## ordered Cd₀.₂Hg₀.₈Se (I4̄)
Stillinger-Weber (force field) results
remark: without LO-TO splitting
highest zone-center phonon: 232 cm-1

## Y2 Zn3 (Immm), (001) slab
r²SCAN results
surface energy: 1.25 J/m2

## Al4 Y1 Zn1 (P3̄m1)
vdW-DF3-opt2 results
remark: doubtful: it includes the strain energy of another functional's geometry
formation energy: -0.18 eV/atom

## Al1 Tb1 (Pbcm)
r²SCAN results
elastic constant (C11): 137 GPa
elastic constant (C12): 39.8 GPa
elastic constant (C13): 26.4 GPa
elastic constant (C22): 138 GPa
elastic constant (C23): 35.2 GPa
elastic constant (C33): 133 GPa

## Cu1 F2 I2 Tl2 (P1̄)
r2SCAN+rVV10 results
energy above hull: 24 meV/atom
cohesive energy: 3.13 eV/atom
density: 7.07 g/cm³
formation energy with spin-orbit coupling: -1.144 eV/atom

## Rh2 Sn1 Sr6 (Immm)
r²SCAN results
electrons outside the atoms per formula unit: 0.65

## Cd2 Cl8 Pu1 Rb1 (P1̄)
r2SCAN+rVV10 results
formation energy: -1.86 eV/atom

## Ag7 Au3 (C2/m)
EAM (force field) results
shear modulus (Hill average): 34.22 GPa
Young's modulus (Hill average): 93.53 GPa
Poisson's ratio (Hill average): 0.366
longitudinal speed of sound in a polycrystal: 3.495 km/s
transverse speed of sound in a polycrystal: 1.604 km/s
elastic Debye temperature: 210.1 K

## Br6 Rb1 Tc1 Tl1 (C2/c)
r2SCAN+rVV10 results
field gradient Vzz (Rb): -2.09 ×10²¹ V/m²
field gradient's asymmetry (Rb): 0.70
quadrupole coupling size (Rb): 6.76 MHz
highest NQR line (Rb): 3.64 MHz
field gradient Vzz (Tl): 8.94 ×10²¹ V/m²
field gradient's asymmetry (Tl): 0.20

## LiTlO2 (I41/amd)
r²SCAN results
electrons per atom (filled shells, Tl 6s): 0.8
band centre from the valence band top (filled shells, Tl 6s): -5.35 eV
electrons per atom (filled shells, Tl 6p): 0.8
band centre from the valence band top (filled shells, Tl 6p): -3.14 eV
electrons per atom (filled shells, O 2p): 5.0
band centre from the valence band top (filled shells, O 2p): -2.02 eV

## Ag1 Nb2 (P4/nmm)
optPBE-vdW results
formation energy: 0.13 eV/atom

## Pb1 Sr1 Te2 (R3̄m), (101̄1) slab
r2SCAN+rVV10 results
surface energy: 0.51 J/m2

## CaBiSbO6 (P-31c), at 600 K
r²SCAN results
median free path (heat carriers): 17 nm
median speed (heat carriers): 2.6 km/s
median lifetime (heat carriers): 6.6 ps

## P-3m1 ZrTe2(0001) on R-3c Al2O3(0001)
r2SCAN+rVV10 with HSE06 band edges results
remark: this method failed a lab check: a barrier's change between two metals on one substrate
electron barrier: 6.23 eV
hole barrier: 1.96 eV

## vacancy-ordered double perovskite caesium hexachloroplumbate(IV)
HSE results
calculated band gap: 2.56 eV

## Gd1 In3 Pd1 Pt2 Y2 (Amm2)
r²SCAN results
plasma frequency: 3.19 eV
rms Fermi velocity: 3.31 ×10⁵ m/s
resistivity times mean free path: 19.8 ×10⁻¹⁶ Ω m²
lowest plasma frequency: 2.39 eV
highest plasma frequency: 4.22 eV
resistivity times mean free path along best axis: 12.4 ×10⁻¹⁶ Ω m²

## K3NaMg2Cl8 (P-3m1)
r2SCAN+rVV10 results
energy above hull: 86 meV/atom
cohesive energy: 3.48 eV/atom
density: 1.99 g/cm³

## C5 Sc1 Ta4 (R3̄m)
r²SCAN results
interband ε2 (0.5 eV): 67
interband ε2 (0.75 eV): 46
interband ε2 (1 eV): 22
interband ε2 (1.25 eV): 16
interband ε2 (1.5 eV): 11
interband ε2 (2 eV): 8.3

## Au1 Br2 H1 Rb4 (P2/m)
r2SCAN+rVV10 results
electrons per atom (filled shells, Rb 4p): 6.0
band centre from the valence band top (filled shells, Rb 4p): -10.42 eV
electrons per atom (filled shells, Au 5d): 10
band centre from the valence band top (filled shells, Au 5d): -1.88 eV
electrons per atom (filled shells, H 1s): 1.6
band centre from the valence band top (filled shells, H 1s): -0.10 eV

## Br12 Ca7 Te1 (R3̄)
r2SCAN+rVV10 results
nearest neighbours (Ca–Br): 2.84 Å
nearest neighbours (Ca–Te): 3.11 Å

## PuAm6O12 (R-3)
r2SCAN+U results
sizes of spin moments (with spin-orbit coupling, Pu): 3.32 μB
sizes of spin moments (with spin-orbit coupling, Am): 4.95 μB
net spin moment (with spin-orbit coupling): 29.17 μB per formula unit

## CdC₂H₃PO₃·H₂O (Pmn2₁)
r2SCAN+rVV10 results
highest phonon frequency: 3542 cm-1
highest longitudinal phonon frequency at gamma: 3542 cm-1
mean phonon frequency: 940 cm-1
Debye temperature of the mean phonon frequency: 1803 K
widest phonon gap: 1489 cm-1
zero point energy: 174.8 meV/atom

## SrₓPb₁₋ₓSnO₃ (x = 0.5)/LaScO₃ (substrate: Sr₀.₅Pb₀.₅SnO₃(001))
a dielectric-dependent hybrid with spin–orbit coupling results
remark: this method failed a lab check: barrier for electrons
electron barrier from the first layer into the second: 2.440 eV

## Pb3GeO6 (R-3)
MACE-MPA-0 (machine-learned potential) results
shear modulus (Hill average): 46.31 GPa
Young's modulus (Hill average): 122.6 GPa
elastic constant C11: 185.7 GPa
elastic constant C12: 92.56 GPa
elastic constant C13: 69.47 GPa
elastic constant C33: 207.5 GPa